Calculated properties

Calculations on hexagonal close-packed Al with r2SCAN (remark: doubtful: the k-mesh, or the interpolation on it, may be too coarse) yield a unit cell volume (2 atoms) of 31.91 Å³. With r2SCAN, we obtain for ThCr2Si2-type SrCo2Si2 (I4/mmm) a unit cell volume of 165.3 Å³, a number of formula units Z of 2 and a volume per atom of 16.53 Å³.